## NaC<sub>10</sub>NF<sub>14</sub> (space group P-1, triclinic)
r²SCAN+rVV10 results
elastic constant C<sub>11</sub>: 33.4 GPa
elastic constant C<sub>12</sub>: 14.3 GPa
elastic constant C<sub>13</sub>: 6.9 GPa
elastic constant C<sub>22</sub>: 23.9 GPa
elastic constant C<sub>23</sub>: 10.7 GPa
elastic constant C<sub>33</sub>: 25.5 GPa

## WMo5 (space group C2/m)
r²SCAN results
elastic constant C<sub>11</sub>: 508 GPa
elastic constant C<sub>12</sub>: 168 GPa
elastic constant C<sub>13</sub>: 166 GPa
elastic constant C<sub>22</sub>: 450 GPa
elastic constant C<sub>23</sub>: 225 GPa
elastic constant C<sub>33</sub>: 450 GPa

## lithium hydrogen selenite (LiHSeO<sub>3</sub>) (space group P2<sub>1</sub>2<sub>1</sub>2<sub>1</sub>, orthorhombic)
r²SCAN results
elastic constant C<sub>44</sub>: 12.6 GPa
elastic constant C<sub>55</sub>: 14.7 GPa
elastic constant C<sub>66</sub>: 10.7 GPa

## Co<sub>7</sub>(HPO<sub>4</sub>)<sub>4</sub>(PO<sub>4</sub>)<sub>2</sub> (space group P-1, triclinic)
r²SCAN+U results
elastic constant C<sub>45</sub>: -2.3 GPa
elastic constant C<sub>46</sub>: -0.6 GPa
elastic constant C<sub>56</sub>: -1.4 GPa

## Ca<sub>3</sub>Pt<sub>3</sub>Al (space group Cmcm, orthorhombic)
r²SCAN results
elastic constant C<sub>44</sub>: 37.3 GPa
elastic constant C<sub>55</sub>: 33.1 GPa
elastic constant C<sub>66</sub>: 38.1 GPa

## MnPdS<sub>2</sub> (space group R-3m, rhombohedral)
r²SCAN results
elastic constant C<sub>11</sub>: 92.4 GPa
elastic constant C<sub>12</sub>: 26.7 GPa
elastic constant C<sub>13</sub>: 46.3 GPa
elastic constant C<sub>33</sub>: 301 GPa
elastic constant C<sub>44</sub>: 13.3 GPa
elastic constant C<sub>14</sub>: 2.1 GPa

## Ti<sub>6</sub>NbSb (space group Amm2, orthorhombic)
r²SCAN results
elastic constant C<sub>44</sub>: 75.5 GPa
elastic constant C<sub>55</sub>: 29.1 GPa
elastic constant C<sub>66</sub>: 63.9 GPa

## Y2ScAg3 (space group P4/mmm)
r²SCAN results
elastic constant C<sub>11</sub>: 107 GPa
elastic constant C<sub>12</sub>: 61.5 GPa
elastic constant C<sub>13</sub>: 61.5 GPa
elastic constant C<sub>33</sub>: 113 GPa
elastic constant C<sub>44</sub>: 35.7 GPa
elastic constant C<sub>66</sub>: 37.3 GPa